First-principles data

Task: estimate the PBEsol result for 2H-zinc selenide.
Answer: volume of the conventional unit cell (Z = 2) 91.98 Å³

Task: estimate the SevenNet-0 (machine-learned potential) result for orthorhombic PdCuAuIn [#47].
Answer: volume of the unit cell 66.22 Å³ and number of atoms in the cell 4

Q: What does r²SCANh give for triclinic RaBa16Bi7In7UO48 [#1]?
A: The volume of the unit cell (80 atoms) is 1238 Å³.

Task: estimate the r2SCAN result for orthorhombic SrAgAuGe [#25].
Answer: volume of the conventional unit cell (16 atoms) 371.7 Å³